Compound	Space group	Case	Functional	Remark	Result
orthorhombic Mo2C (010) on top of tetragonal MoO2 (100)	-	-	r²SCAN+rVV10	-	work of separation 3.21 J/m²; shortest distance across 1.98 Å; contact potential -1.94 eV
cubic NbN (100) on top of monoclinic As2Te3 (001)	-	-	r²SCAN+rVV10	this method failed a lab check: work of separation	work of separation 1.27 J/m²
RbHSeO4	P1	-	DFT-HSE06	-	electronic permittivity 2.32; refractive index 1.52; birefringence 0.053; reflectance below the gap 0.043; electronic polarisability 8.19 Å³ per formula unit
Chevrel-phase Mo6S8Sr	-	dilute Zr impurity	DFT-r2SCAN	it replaces Mo	heat of solution at saturation 0.68 eV; change of volume 5.5 Å³ per solute atom
Fe3Ir8	C2/m	-	DFT-r2SCAN	-	plasma frequency 3.17 eV; rms Fermi velocity 2.78 ×10⁵ m/s; resistivity times mean free path 14.8 ×10⁻¹⁶ Ω m²; lowest plasma frequency 2.81 eV; highest plasma frequency 3.36 eV; resistivity times mean free path along best axis 13.2 ×10⁻¹⁶ Ω m²
V3PdN (vanadium palladium nitride)	Pm-3m, cubic	-	DFT-r2SCAN	-	magnetic moment 0.00 μB per atom
Hf2TiO6 (hafnium titanium oxide)	P4_2/mnm, tetragonal	(001) surface, 4.7 Å film	DFT-PBEsol	-	surface electron affinity 2.04 eV
BaAlH5 (barium aluminum hydride)	Pna2_1, orthorhombic	hole-type charge carriers	HSE06 + spin-orbit coupling	-	Seebeck coefficient at 600 K (doping 1e+18 per cm³) 604 μV/K; Seebeck coefficient at 600 K (doping 1e+19 per cm³) 407 μV/K; Seebeck coefficient at 600 K (doping 1e+20 per cm³) 216 μV/K; Seebeck coefficient at 600 K (doping 1e+21 per cm³) 68 μV/K
AlF40Mg8Sb7	P1, triclinic	-	DFT-r2SCAN	-	bulk modulus 47 GPa
Ca2FeNb2O8 (calcium iron niobium oxide)	C2/c, monoclinic	-	r²SCAN+U	-	elastic constant (C44) 56.1 GPa; elastic constant (C55) 47.6 GPa; elastic constant (C66) 33.6 GPa; elastic constant (C15) 22.1 GPa; elastic constant (C25) -0.6 GPa; elastic constant (C35) 24.4 GPa
Li4P2O8·4H2O	P21/c	-	DFT-r2SCAN	-	bulk modulus 41 GPa
Ca2GaSi	P21/m	-	DFT-r2SCAN	-	bulk modulus 49 GPa